- BaPb2Cl6 (P-31m): HSEsol unit-cell volume 305.6 Å³, number of atoms in the cell 9
- MgGeP2 (#122): r²SCAN unit cell volume (Z = 4) 353.0 Å³
- MoNbSr2O6 (#87): r²SCAN conventional cell volume 259.4 Å³, number of formula units Z 2, volume per atom 12.97 Å³
- BaSrCaMgGe2O8 (P3m1): MACE-MPA-0 (machine-learned potential) volume of the unit cell (Z = 1) 196.7 Å³
- Ti7PtO16 (#111): r²SCAN cell volume V 276.2 Å³, number of formula units Z 1
- Sc2Sr3O6 (#139): SevenNet-0 (machine-learned potential) volume of the conventional unit cell (Z = 2) 340.5 Å³
- Ni3TiSi2 (#12): PET-OMat-S (machine-learned potential) cell volume 451.6 Å³, number of formula units Z 6, volume per atom 12.54 Å³
- Al4Ni5Mo (#123): PET-OMat-S (machine-learned potential) volume of the unit cell 122.2 Å³, number of formula units Z 1
- MgLiBN2 (#119): r2SCANh volume of the unit cell 125.2 Å³, number of formula units Z 2, volume per atom 12.52 Å³
- melilite-type CoBa2Si2O7: r²SCAN cell volume V 366.5 Å³, number of atoms in the cell 24
- Mn4Si7 (#116): GGA-PBEsol cell volume (Z = 4) 510.4 Å³
- ZnSe2 (#113): r2SCAN+rVV10 volume of the unit cell 144.4 Å³, number of formula units Z 2, volume per atom 24.07 Å³
- B3 BeSe: SOGGA11 unit cell volume 136.8 Å³, number of formula units Z 4, volume per atom 17.10 Å³
- HoTbCF2 (#156): r²SCAN unit-cell volume (Z = 1) 72.90 Å³
- ThCs2I2Br4 (#12): r2SCAN+D4 unit-cell volume 757.4 Å³, number of atoms in the cell 18, volume per atom 42.08 Å³
- AlCuF6 (R-3): r²SCAN unit cell volume (hexagonal axes, Z = 3) 253.8 Å³
- B2 AlCo (#221): HSE03 unit cell volume 22.23 Å³, number of atoms in the cell 2
- TiRh2Al3 (P4/mmm): vdW-DF-cx unit cell volume 84.93 Å³, number of formula units Z 1
- LiPdFeF6 (P-31c): PBE+U unit cell volume (18 atoms) 217.8 Å³, volume per atom 12.10 Å³
- Sr2ReO3N (Immm): r²SCAN cell volume (14 atoms) 192.8 Å³
- TiCaF5 (#71): GGA-PBEsol (remark: not the ground state; doubtful: it relaxed to a cell whose proportions differ from the given one's by over 8%) volume of the conventional unit cell 212.5 Å³, number of atoms in the cell 14
- Sn8Co4Mg4CaSr2Ba (#139): r²SCAN volume of the conventional unit cell 961.5 Å³, number of atoms in the cell 40
- ZnHg2SeTe2 (C2): HSE unit cell volume (Z = 2) 364.2 Å³, volume per atom 30.35 Å³
- Li3Sn3Ge2 (P63/mcm): r²SCAN cell volume (16 atoms) 320.5 Å³, volume per atom 20.03 Å³
- B7NAs6 (#146): LDA cell volume V (hexagonal axes, Z = 3) 500.4 Å³
- ZrFeF7 (#14): r2SCAN+U+rVV10 unit cell volume 449.3 Å³, number of atoms in the cell 36
- TiCs2F6 (#225): r²SCAN cell volume (36 atoms) 737.3 Å³
- Ta5V2 (R-3m): r²SCAN volume of the unit cell (hexagonal axes, 21 atoms) 352.4 Å³, volume per atom 16.78 Å³
- PbB2O3F2 (P31m): rev-vdW-DF2 volume of the conventional unit cell 83.69 Å³, number of formula units Z 1
- Sc3O4Br (#63): r²SCAN volume of the unit cell (32 atoms) 450.9 Å³
- AlZnBa2 (#123): r²SCAN volume of the unit cell (Z = 1) 141.1 Å³
- WBaF8 (#104): r²SCAN cell volume V 284.0 Å³, number of atoms in the cell 20